Calculated properties

LiCa2MnH6 [Fm-3m] / r2SCAN meta-GGA / total magnetic moment: 0.00 μB/formula unit
potassium lanthanum neptunium sulfide (K$_{3}$La$_{2}$NpS$_{6}$) [C2/m] / r2SCAN+rVV10 / net magnetic moment: 0.00 μB per formula unit
ZnVAs$_{2}$O$_{7}$ [P2$_{1}$/c] / r2SCAN+U / total magnetic moment per formula unit: 1.00 μ_B
francium osmium fluoride (FrOsF$_{6}$) [R$\bar{3}$] / r2SCAN meta-GGA / magnetic moment: 0.00 μB per formula unit
intermetallic Sr$_{2}$Mn$_{2}$ZnBi$_{3}$ [I4mm] / r2SCAN meta-GGA (remark: another spin order may be lower) / magnetic moment per formula unit: 7.31 μB
intermetallic Fe$_{4}$Ni$_{5}$ [I4/m] / GGA-PBEsol (remark: another spin order may be lower) / net magnetic moment: 13.40 μB/formula unit
RbFeScS3 [Cmcm] / r2SCAN meta-GGA / magnetic moment per formula unit: 0.00 μB
GdWMoB6 [Pmma] / r2SCAN meta-GGA / total magnetic moment: 6.77 μB/formula unit